Calculated properties

When W2IrB2 [Cmmm] is calculated with r2SCAN meta-GGA, the D_calc is 17.09 g/cm³, the E_hull (compound itself excluded from the hull) is 119 meV atom⁻¹, the crystal binding energy relative to isolated atoms is 7.35 eV/atom and the D(EF) is 0.47 per eV per atom.
We ran r2SCAN meta-GGA on Sr5Rh8Ge5 [Amm2] (no spin) and found that its D_calc is 7.83 g/cm³, its crystal binding energy relative to isolated atoms is 4.59 eV/atom and its D(EF) is 0.55 per eV per atom.
When Na2Co2S2Cl [I4/mmm] is calculated with r2SCAN+rVV10, the D_calc is 3.49 g/cm³, the crystal binding energy relative to isolated atoms is 3.83 eV/atom and the D(EF) is 0.233 per eV per atom.
We ran r2SCAN meta-GGA on Ti2NH [P-421m] and found that its D_calc is 4.87 g/cm³, its crystal binding energy relative to isolated atoms is 5.30 eV/atom and its D(EF) is 0.434 per eV per atom.
When Mo3P5 [P-6m2] is calculated with r2SCAN meta-GGA, the D_calc is 5.79 g/cm³, the E_hull (compound itself excluded from the hull) is 10 meV atom⁻¹, the crystal binding energy relative to isolated atoms is 4.81 eV/atom and the D(EF) is 0.13 per eV per atom.
When TlMnCl4 [P-1] is calculated with r2SCAN meta-GGA, the D_calc is 4.12 g/cm³, the E_hull (compound itself excluded from the hull) is 4 meV atom⁻¹ and the crystal binding energy relative to isolated atoms is 3.06 eV/atom.
When KMnF4 [P-1] is calculated with GGA-PBE, the D_calc is 2.65 g/cm³ and the crystal binding energy relative to isolated atoms is 4.19 eV/atom.
We ran GGA-PBE on Li8MgGe [C2/c] (no spin) and found that its D_calc is 1.42 g/cm³, its crystal binding energy relative to isolated atoms is 1.96 eV/atom and its D(EF) is 0.31 per eV per atom.